Within r2SCAN meta-GGA, HgZnSeTe [Pmn21, no. 31] is found to have a longest Hg–X distance (X = first-shell neighbor) of 2.811 angstrom.